When ordered Ta0.5Nb0.5Si0.5Ge0.5 [Pmm2, orthorhombic] is calculated with PBEsol, the volume of the conventional unit cell is 64.45 Å³ and the number of atoms in the cell is 4.

When LaCoC [P42/mmc] is calculated with r2SCAN, the conventional cell volume (6 atoms) is 105.5 Å³ and the volume per atom is 17.58 Å³.

We ran r2SCAN on LiCo4B4 [P42/n, tetragonal] and found that its volume of the unit cell is 169.6 Å³ and its number of formula units Z is 2.

We ran r²SCAN+D3(BJ) on YHBrI [R3m, rhombohedral] and found that its conventional cell volume (hexagonal axes) is 292.4 Å³, its number of atoms in the cell is 12 and its volume per atom is 24.37 Å³.

We ran r2SCAN on Ba(ClO4)2 [Fddd, orthorhombic] and found that its unit cell volume is 1369 Å³ and its number of formula units Z is 8.

We ran WC on Rb2ScCl5 [P4/mmm, tetragonal] and found that its unit cell volume is 256.7 Å³ and its number of formula units Z is 1.

We ran r2SCAN on Nb6GaSn [Pm-3, cubic] and found that its unit cell volume (Z = 1) is 143.3 Å³.

When LuNi2B2C [I4/mmm, tetragonal] is calculated with PBEsol, the conventional cell volume (Z = 2) is 123.3 Å³ and the volume per atom is 10.27 Å³.

When Fe2P-type Pt2Ge is calculated with revPBE, the unit cell volume (9 atoms) is 144.6 Å³.

We ran r2SCAN on RuP [Pnma, orthorhombic] and found that its unit cell volume is 107.8 Å³ and its number of formula units Z is 4.

When SrGeOS2 [P212121] is calculated with r2SCAN, the volume of the unit cell is 432.2 Å³, the number of formula units Z is 4 and the volume per atom is 21.61 Å³.

We ran PET-OMAD-S (machine-learned potential) on Ga3As3Te4Se2 [P-1, triclinic] and found that its unit cell volume is 285.5 Å³ and its number of atoms in the cell is 12.